Formula, Symmetry, System, Method, Remark, Result
Tl9SmTe6, I4/m, "Sm and Tl on each other's sites, charge: 0", r2SCAN+rVV10, -, energy to exchange two nearby atoms 0.52 eV
Cs2TaAt6, I4/mmm, -, r2SCAN+rVV10, -, field gradient Vzz (Cs) -1.43 ×10²¹ V/m²; field gradient's asymmetry (Cs) 0.00; quadrupole coupling size (Cs) 0.118 MHz; highest NQR line (Cs) 0.025 MHz; field gradient Vzz (Ta) 21.5 ×10²¹ V/m²; field gradient's asymmetry (Ta) 0.00
Fm-3m KF (100) grown on I-42d CuAlS2 (101), -, -, r2SCAN+rVV10 with HSE06 band edges, -, valence offset (film less substrate) -2.35 eV; conduction offset (film less substrate) 2.91 eV
cadmium orthoborate (Cd3(BO3)2), P-1, -, r2SCAN, -, hole mass (at 7° from [10−1]) 1.6 m_e; hole mass (at 9° from [101]) 3.7 m_e; hole mass (at 8° from the normal to the ac plane) 45 m_e
gold(I) fluoride (AuF), Pnma, -, r2SCAN+rVV10, "may be too low, without LO-TO splitting", highest phonon frequency 425 cm-1
CsErS2, R-3m, 600 K, r2SCAN+rVV10, -, frequency below which heat is carried (50%) 48 cm-1; frequency below which heat is carried (90%) 109 cm-1
4H-SiC channel with an a-Ta0.9Zr0.1O1.49N0.64 dielectric, -, -, r2SCAN, a learned potential made the glass, insulator density 7.67 g/cm³; insulator's optical permittivity 5.26
P6/mmm TiB2(10-11) on P-4m2 InGaAs2(100) [zincblende (110)], -, -, r2SCAN+rVV10, -, shortest distance across 2.07 Å; interface dipole 0.15 eV
ScTi14Re5OsB18, Amm2, -, PBEsol, -, net magnetic moment 0.0 μB per atom
Cs3CuF7, P4/mbm, -, r2SCAN, -, mean Bader basin volume (Cs) 33.7 Å³; mean Bader basin volume (Cu) 6.4 Å³; mean Bader basin volume (F) 15.1 Å³
Ca5As3F, I4/mcm, -, r2SCAN, -, bulk over shear modulus 1.57; longitudinal sound speed 5.21 km/s; transverse sound speed 3.06 km/s; mean sound speed 3.39 km/s; Debye temperature 351 K; minimum lattice thermal conductivity 0.76 W/(m K)
InGaS3, Cmc2_1, "sheet, thickness 1 layer", PBEsol+D3(BJ), -, surface electron affinity 4.5 eV